| Crystal | Symmetry | Method | Result |
|---|---|---|---|
| Pd7Cu2 | C2/m | EAM (force field) | conventional cell volume 255.5 Å³; number of atoms in the cell 18; volume per atom 14.19 Å³ |
| K3AuI2 | I4/mmm | r²SCAN+D3(BJ) | volume of the conventional unit cell 491.7 Å³; number of formula units Z 2; volume per atom 40.97 Å³ |
| In2Al2AsBi3 | P3m1 | r²SCAN | conventional cell volume (Z = 1) 261.9 Å³; volume per atom 32.73 Å³ |
| W2CSi | Pmm2 | PBEsol | conventional cell volume (4 atoms) 51.63 Å³; volume per atom 12.91 Å³ |
| sphalerite ZnTe | - | PET-OMAD-S (machine-learned potential) | conventional cell volume 224.1 Å³; number of atoms in the cell 8; volume per atom 28.01 Å³ |
| Ta5Mo3 | P4/mmm | HSE06 | conventional cell volume 135.6 Å³; number of atoms in the cell 8 |
| Ag2ZnGeS2Se2 | Fmm2 | PBEsol | unit cell volume (Z = 4) 719.4 Å³; volume per atom 22.48 Å³ |
| Pd3Ni5 | Cmmm | PBEsol | volume of the unit cell 193.2 Å³; number of formula units Z 2 |
| MgAg2SiSe4 | I-4 | PBEsol | volume of the conventional unit cell (16 atoms) 391.9 Å³; volume per atom 24.49 Å³ |
| Sr2MgWO6 | R-3 | r²SCAN | unit-cell volume (hexagonal axes, Z = 3) 371.1 Å³ |
| ordered NiSi0.25Ge0.75 | Pm | MACE-MPA-0 (machine-learned potential) | unit cell volume (8 atoms) 106.3 Å³ |
| inverse Heusler TiFe2Co | - | r²SCAN | conventional cell volume 196.3 Å³; number of atoms in the cell 16; volume per atom 12.27 Å³ |